{"compound": "layered hexagonal AlN", "space_group": "P63/mmc", "system": "(10-10) surface, 5.7 Å film", "measured": "AlN (P63mc): surface electron affinity 1.9 eV", "method": "HSE06@PBE", "surface EA [eV]": 2.94}
{"compound": "GeSb2Se4", "system": "two-dimensional (2D) nanosheet, -1% uniaxial strain in its plane, at right angles to a shortest lattice vector", "method": "HSEsol", "remark": "doubtful", "EA [eV]": 4.76}
{"compound": "ScInN2(110) surface", "space_group": "P4/mmm", "system": "11.4 Å film", "method": "PBE", "surface EA [eV]": 3.51}
{"compound": "lithium indate(100) surface", "space_group": "I41/amd", "system": "10.8 Å film", "method": "r2SCAN", "surface EA [eV]": 3.23}
{"compound": "GeSiO4(110) surface", "space_group": "I41md", "system": "4.4 Å film", "method": "PBE", "surface EA [eV]": 5.60}
{"compound": "LiCuS", "space_group": "P63/mmc", "system": "(11-20) surface, 3.9 Å film", "method": "B3LYP", "surface EA [eV]": 1.31}
{"compound": "monoclinic KO3Cl(010) surface", "system": "8.4 Å film", "method": "PBEsol+D3(BJ)", "surface EA [eV]": 2.09}
{"compound": "orthorhombic barium dichloride(010) surface", "system": "4.7 Å film", "method": "r2SCAN", "surface EA [eV]": 1.80}
{"compound": "α-tin(II) sulfide(010) surface", "system": "8.0 Å film", "measured": "SnS (Pnma): surface electron affinity 3.65 eV (single crystal, 300 K, XPS and IPES)", "method": "LDA", "surface EA [eV]": 4.30}
{"compound": "W2Se3Te", "system": "two-dimensional (2D) nanosheet, +1.5% uniaxial strain in its plane, at right angles to a shortest lattice vector", "method": "HSE06@PBE", "remark": "doubtful", "EA [eV]": 3.33}
{"compound": "LiBaBi(10-10) surface", "space_group": "P-62m", "system": "7.3 Å film", "method": "PBEsol", "surface EA [eV]": 2.42}
{"compound": "molybdenum(IV) telluride", "system": "two-dimensional (2D) nanosheet, two layers, parallel, Te over Te", "method": "HSE06", "EA [eV]": 3.60}
{"compound": "stannous oxide", "space_group": "Pmn21", "system": "two-dimensional (2D) nanosheet, 4 layers", "measured": "SnO (P4/nmm): surface electron affinity 3.8 eV (printed film about 4 nm thick, UPS)", "method": "r²SCAN+rVV10", "surface EA [eV]": 3.31}
{"compound": "MnNiCl2Br2", "space_group": "C2/m", "system": "two-dimensional (2D) nanosheet, 2 layers", "method": "LDA", "surface EA [eV]": 5.87}
{"compound": "orthorhombic magnesium silicon nitride(010) surface", "space_group": "Pna21", "system": "12.9 Å film", "method": "PBEsol", "surface EA [eV]": 2.52}
{"compound": "GaBNP(11-20) surface", "space_group": "R3m", "system": "8.0 Å film", "method": "PBE+D4", "surface EA [eV]": 4.31}
{"compound": "In2GaAl2P5", "space_group": "R3m", "system": "(11-20) surface, 4.0 Å film", "method": "PBEsol", "surface EA [eV]": 3.77}
{"compound": "WSSe", "space_group": "P-3m1", "system": "sheet, 1 layer", "method": "HSE06@PBE", "remark": "doubtful", "surface EA [eV]": 3.64}
{"compound": "Ge2SeTe", "space_group": "P21/m", "system": "two-dimensional (2D) nanosheet, 2 layers", "method": "LDA", "remark": "doubtful: the cells may differ in a second way, such as a distortion that only some of them made, so their differences needn't come from the stated change", "surface EA [eV]": 4.00}
{"compound": "ZrTiN2Cl2", "space_group": "Pmm2", "system": "two-dimensional (2D) nanosheet, 2 layers", "method": "PBE", "remark": "doubtful", "surface EA [eV]": 5.42}
{"compound": "wurtzite cadmium(II) telluride(11-20) surface", "space_group": "P63mc", "system": "11.6 Å film", "measured": "CdTe (zinc blende, F-43m): surface electron affinity 4.28 eV (300 K)", "method": "PBE+D3(BJ)", "surface EA [eV]": 3.96}
{"compound": "MgO", "system": "sheet", "method": "PBE", "EA [eV]": 1.53}
{"compound": "Zn2PI", "space_group": "R3m", "system": "two-dimensional (2D) nanosheet, 2 layers", "method": "rev-vdW-DF2", "remark": "doubtful", "surface EA [eV]": 3.19}
{"compound": "BaZnPF(100) surface", "space_group": "P4/nmm", "system": "8.3 Å film", "method": "PBE", "surface EA [eV]": 2.58}
{"compound": "tetragonal BaO2", "space_group": "I4/mmm", "system": "(001) surface, 3.5 Å film", "method": "HSE06@PBE", "surface EA [eV]": 1.12}
{"compound": "t-zirconium oxide(100) surface", "system": "9.0 Å film", "measured": "ZrO2 (phase not stated): surface electron affinity 2.5 eV", "method": "PBE0@PBE", "surface EA [eV]": 1.02}
{"compound": "CaMgS2(11-20) surface", "space_group": "R-3m", "system": "7.7 Å film", "method": "PBE", "surface EA [eV]": 2.51}
{"compound": "In2GaAsSb2", "space_group": "Imm2", "system": "(010) surface, 6.6 Å film", "method": "r2SCAN", "surface EA [eV]": 4.60}
{"compound": "InAlAsSb(11-20) surface", "space_group": "R3m", "system": "8.8 Å film", "method": "PBE", "surface EA [eV]": 4.02}
{"compound": "AlGaMgO4(11-20) surface", "space_group": "R3m", "system": "6.3 Å film", "method": "PBE", "surface EA [eV]": 3.67}
{"compound": "tin(IV) sulfide", "system": "two-dimensional (2D) nanosheet", "method": "LDA", "EA [eV]": 5.40}
{"compound": "rhombohedral bismuth iodide", "space_group": "R-3", "system": "two-dimensional (2D) nanosheet, 2 layers", "method": "LDA", "surface EA [eV]": 4.18}